Calculated properties

We ran r2SCAN + spin-orbit coupling on Al3AsTe3 in Cm (remark: The undoped crystal's own electrons and holes change the coefficient by 10 μV/K or more up to 10¹⁹ per cm³ at 900 K, and the second set's often at heavier doping and lower temperature too. Those values hang on the gap, and on giving electrons and holes the same relaxation time. r2SCAN usually makes a gap too narrow. HSE06 gives these bands a gap of 1.13 eV) and found that its undoped Seebeck coefficient (600 K) is -255 μV/K and its undoped Seebeck coefficient (900 K) is -202 μV/K. We ran r2SCAN + spin-orbit coupling on Al3 B1 C1 in P6_3/mmc (remark: The undoped crystal's own electrons and holes change the coefficient by 10 μV/K or more up to 10¹⁸ per cm³ at 600 K and up to 10¹⁹ at 900 K, and the second set's often at heavier doping and lower temperature too. Those values hang on the gap, and on giving electrons and holes the same relaxation time. r2SCAN usually makes a gap too narrow. HSE06 gives these bands a gap of 0.99 eV) and found that its undoped Seebeck coefficient (a, 600 K) is -161 μV/K, its undoped Seebeck coefficient (a, 900 K) is -104 μV/K, its undoped Seebeck coefficient (c, 600 K) is -596 μV/K and its undoped Seebeck coefficient (c, 900 K) is -468 μV/K. We ran r2SCAN + spin-orbit coupling on BiGaRh2S6 (bismuth gallium rhodium sulfide) in P2_1/m (remark: The undoped crystal's own electrons and holes change the coefficient by 10 μV/K or more up to 10¹⁸ per cm³ at 600 K and up to 10¹⁹ at 900 K, and the second set's often at heavier doping and lower temperature too. Those values hang on the gap, and on giving electrons and holes the same relaxation time. r2SCAN usually makes a gap too narrow. HSE06 gives these bands a gap of 1.55 eV) and found that its undoped Seebeck coefficient (best conducting, 600 K) is -306 μV/K, its undoped Seebeck coefficient (best conducting, 900 K) is -148 μV/K, its undoped Seebeck coefficient (second, 600 K) is 78 μV/K, its undoped Seebeck coefficient (second, 900 K) is 48 μV/K, its undoped Seebeck coefficient (third, 600 K) is 164 μV/K and its undoped Seebeck coefficient (third, 900 K) is 2 μV/K. We ran HSE06 + spin-orbit coupling on Ge1 Se1 in R-3m and found that its undoped Seebeck coefficient (300 K) is -190 μV/K, its undoped Seebeck coefficient (600 K) is -117 μV/K and its undoped Seebeck coefficient (900 K) is -92 μV/K. We ran r2SCAN + spin-orbit coupling on Ag2 B1 In1 Se4 in I-4 (remark: The undoped crystal's own electrons and holes change the coefficient by 10 μV/K or more up to 10¹⁸ per cm³ at 900 K, and the second set's often at heavier doping and lower temperature too. Those values hang on the gap, and on giving electrons and holes the same relaxation time. r2SCAN usually makes a gap too narrow. HSE06 gives these bands a gap of 1.51 eV) and found that its undoped Seebeck coefficient (a, 600 K) is -528 μV/K, its undoped Seebeck coefficient (a, 900 K) is -344 μV/K, its undoped Seebeck coefficient (c, 600 K) is -677 μV/K and its undoped Seebeck coefficient (c, 900 K) is -452 μV/K. When Ag3 P7 Si1 in P2_1/m is calculated with r2SCAN + spin-orbit coupling (remark: The undoped crystal's own electrons and holes change the coefficient by 10 μV/K or more up to 10¹⁸ per cm³ at 600 K and up to 10¹⁹ at 900 K, and the second set's often at heavier doping and lower temperature too. Those values hang on the gap, and on giving electrons and holes the same relaxation time. r2SCAN usually makes a gap too narrow. HSE06 gives these bands a gap of 0.96 eV), the undoped Seebeck coefficient (best conducting, 300 K) is 62 μV/K, the undoped Seebeck coefficient (best conducting, 600 K) is 49 μV/K, the undoped Seebeck coefficient (best conducting, 900 K) is 58 μV/K, the undoped Seebeck coefficient (second, 300 K) is -573 μV/K, the undoped Seebeck coefficient (second, 600 K) is -311 μV/K and the undoped Seebeck coefficient (second, 900 K) is -217 μV/K. When Li4Pt3Si (lithium platinum silicide) in R32 is calculated with r2SCAN + spin-orbit coupling (remark: The undoped crystal's own electrons and holes change the coefficient by 10 μV/K or more up to 10²¹ per cm³ at 300 K, up to 10²¹ at 600 K and up to 10²¹ at 900 K, and the second set's often at heavier doping and lower temperature too. Those values hang on the overlap, and on giving electrons and holes the same relaxation time. HSE06 gives these bands no gap), the undoped Seebeck coefficient (a, 300 K) is 0 μV/K, the undoped Seebeck coefficient (a, 600 K) is 2 μV/K, the undoped Seebeck coefficient (a, 900 K) is 2 μV/K, the undoped Seebeck coefficient (c, 300 K) is 0 μV/K, the undoped Seebeck coefficient (c, 600 K) is 1 μV/K and the undoped Seebeck coefficient (c, 900 K) is 3 μV/K. We ran HSE06 + spin-orbit coupling on Mo1 Se6 Te2 W3 in P-6m2 and found that its undoped Seebeck coefficient (600 K) is -346 μV/K and its undoped Seebeck coefficient (900 K) is -305 μV/K. When Cu1 Nd1 O1 Te1 in P4/nmm is calculated with r2SCAN + spin-orbit coupling, the undoped Seebeck coefficient (a, 900 K) is 360 μV/K and the undoped Seebeck coefficient (c, 900 K) is -874 μV/K. When La2PdS3 in C2/c is calculated with r2SCAN + spin-orbit coupling, the undoped Seebeck coefficient (900 K) is -343 μV/K. When Cu3AsO4 in P-43m is calculated with HSE06 + spin-orbit coupling, the undoped Seebeck coefficient (300 K) is -450 μV/K, the undoped Seebeck coefficient (600 K) is -237 μV/K and the undoped Seebeck coefficient (900 K) is -180 μV/K. When YInSeS in P-6m2 is calculated with r2SCAN + spin-orbit coupling (remark: The undoped crystal's own electrons and holes change the coefficient by 10 μV/K or more up to 10¹⁸ per cm³ at 900 K, and the second set's often at heavier doping and lower temperature too. Those values hang on the gap, and on giving electrons and holes the same relaxation time. r2SCAN usually makes a gap too narrow. HSE06 gives these bands a gap of 1.16 eV), the undoped Seebeck coefficient (a, 600 K) is 199 μV/K, the undoped Seebeck coefficient (a, 900 K) is 152 μV/K, the undoped Seebeck coefficient (c, 600 K) is 690 μV/K and the undoped Seebeck coefficient (c, 900 K) is 488 μV/K. We ran HSE06 + spin-orbit coupling on intermetallic IrBi2 in P2_1/c and found that its undoped Seebeck coefficient (300 K) is -3 μV/K, its undoped Seebeck coefficient (600 K) is 13 μV/K and its undoped Seebeck coefficient (900 K) is -1 μV/K. We ran r2SCAN + spin-orbit coupling on Ag2 Ge1 Hg1 S1 Te3 in Cm (remark: The undoped crystal's own electrons and holes change the coefficient by 10 μV/K or more up to 10¹⁹ per cm³ at 600 K and up to 10²⁰ at 900 K, and the second set's often at heavier doping and lower temperature too. Those values, of which some even have their sign reversed, hang on the gap, and on giving electrons and holes the same relaxation time. r2SCAN usually makes a gap too narrow. HSE06 gives these bands a gap of 0.62 eV) and found that its undoped Seebeck coefficient (300 K) is -172 μV/K, its undoped Seebeck coefficient (600 K) is -157 μV/K and its undoped Seebeck coefficient (900 K) is -138 μV/K. When intermetallic BaSrMgBi2 in Cmc2_1 is calculated with HSE06 + spin-orbit coupling, the undoped Seebeck coefficient (a, 300 K) is -396 μV/K, the undoped Seebeck coefficient (a, 600 K) is -235 μV/K, the undoped Seebeck coefficient (a, 900 K) is -179 μV/K and the undoped Seebeck coefficient (b, 900 K) is 99 μV/K. When BaCaGe in Pnma is calculated with r2SCAN + spin-orbit coupling (remark: The undoped crystal's own electrons and holes change the coefficient by 10 μV/K or more up to 10¹⁹ per cm³ at 600 K and up to 10²⁰ at 900 K, and the second set's often at heavier doping and lower temperature too. Those values, of which some even have their sign reversed, hang on the gap, and on giving electrons and holes the same relaxation time. r2SCAN usually makes a gap too narrow. HSE06 gives these bands a gap of 0.68 eV), the undoped Seebeck coefficient (300 K) is -380 μV/K, the undoped Seebeck coefficient (600 K) is -234 μV/K and the undoped Seebeck coefficient (900 K) is -188 μV/K. When SnSe5 in C2/m is calculated with r2SCAN + spin-orbit coupling (remark: The undoped crystal's own electrons and holes change the coefficient by 10 μV/K or more up to 10¹⁸ per cm³ at 600 K and up to 10¹⁹ at 900 K, and the second set's often at heavier doping and lower temperature too. Those values, of which some even have their sign reversed, hang on the gap, and on giving electrons and holes the same relaxation time. r2SCAN usually makes a gap too narrow. HSE06 gives these bands a gap of 0.76 eV), the undoped Seebeck coefficient (best conducting, 300 K) is -579 μV/K, the undoped Seebeck coefficient (best conducting, 600 K) is -382 μV/K, the undoped Seebeck coefficient (best conducting, 900 K) is -303 μV/K, the undoped Seebeck coefficient (second, 300 K) is 115 μV/K, the undoped Seebeck coefficient (second, 600 K) is 20 μV/K and the undoped Seebeck coefficient (second, 900 K) is -62 μV/K. We ran r2SCAN + spin-orbit coupling on TmPdAs (thulium palladium arsenide) in Pnma (remark: The undoped crystal's own electrons and holes change the coefficient by 10 μV/K or more up to 10¹⁹ per cm³ at 300 K, up to 10²⁰ at 600 K and up to 10²⁰ at 900 K, and the second set's often at heavier doping and lower temperature too. Those values, of which some even have their sign reversed, hang on the gap, and on giving electrons and holes the same relaxation time. r2SCAN usually makes a gap too narrow. In the DFT code and without spin-orbit coupling, HSE06 gives these bands no gap) and found that its undoped Seebeck coefficient (a, 300 K) is -45 μV/K, its undoped Seebeck coefficient (a, 600 K) is -80 μV/K, its undoped Seebeck coefficient (a, 900 K) is -80 μV/K, its undoped Seebeck coefficient (b, 300 K) is 15 μV/K, its undoped Seebeck coefficient (b, 600 K) is 14 μV/K and its undoped Seebeck coefficient (b, 900 K) is 9 μV/K. We ran r2SCAN + spin-orbit coupling on Ag3 F1 S1 in R3 (remark: The undoped crystal's own electrons and holes change the coefficient by 10 μV/K or more up to 10¹⁸ per cm³ at 600 K and up to 10¹⁹ at 900 K, and the second set's often at heavier doping and lower temperature too. Those values, of which some even have their sign reversed, hang on the gap, and on giving electrons and holes the same relaxation time. r2SCAN usually makes a gap too narrow. HSE06 gives these bands a gap of 1.43 eV) and found that its undoped Seebeck coefficient (a, 600 K) is -368 μV/K, its undoped Seebeck coefficient (a, 900 K) is -256 μV/K, its undoped Seebeck coefficient (c, 600 K) is -248 μV/K and its undoped Seebeck coefficient (c, 900 K) is -164 μV/K. We ran r2SCAN + spin-orbit coupling on Ca5Al2P6 in Pbam (remark: The undoped crystal's own electrons and holes change the coefficient by 10 μV/K or more up to 10¹⁹ per cm³ at 900 K, and the second set's often at heavier doping and lower temperature too. Those values hang on the gap, and on giving electrons and holes the same relaxation time. r2SCAN usually makes a gap too narrow. HSE06 gives these bands a gap of 1.19 eV) and found that its undoped Seebeck coefficient (600 K) is -72 μV/K and its undoped Seebeck coefficient (900 K) is -21 μV/K. We ran HSE06 + spin-orbit coupling on Ba2 N1 Sb1 Zn1 in P2_1/m and found that its undoped Seebeck coefficient (600 K) is 410 μV/K and its undoped Seebeck coefficient (900 K) is 284 μV/K. We ran HSE06 + spin-orbit coupling on intermetallic CaMg5Bi4 in P-3m1 and found that its undoped Seebeck coefficient (300 K) is -61 μV/K, its undoped Seebeck coefficient (600 K) is -74 μV/K and its undoped Seebeck coefficient (900 K) is -76 μV/K. We ran r2SCAN + spin-orbit coupling on Se2 Te1 Zn3 in Cc and found that its undoped Seebeck coefficient (best conducting, 900 K) is -539 μV/K, its undoped Seebeck coefficient (second, 900 K) is -648 μV/K and its undoped Seebeck coefficient (third, 900 K) is -669 μV/K. When MgHg2Te3 (magnesium mercury telluride) in Cc is calculated with r2SCAN + spin-orbit coupling (remark: The undoped crystal's own electrons and holes change the coefficient by 10 μV/K or more up to 10¹⁸ per cm³ at 600 K and up to 10¹⁹ at 900 K, and the second set's often at heavier doping and lower temperature too. Those values, of which some even have their sign reversed, hang on the gap, and on giving electrons and holes the same relaxation time. r2SCAN usually makes a gap too narrow. HSE06 gives these bands a gap of 0.77 eV), the undoped Seebeck coefficient (third, 300 K) is -603 μV/K, the undoped Seebeck coefficient (third, 600 K) is -289 μV/K and the undoped Seebeck coefficient (third, 900 K) is -190 μV/K.